We ran r2SCAN on Al<sub>2</sub>FeZr<sub>6</sub> (space group P-62m) (remark: metallic, and in good metals electrons carry most of the heat) and found that its bulk over shear modulus is 1.96, its longitudinal sound speed is 5.35 km/s, its transverse sound speed is 2.94 km/s, its mean sound speed is 3.28 km/s, its Debye temperature is 358 K and its minimum lattice thermal conductivity is 0.84 W/(m K).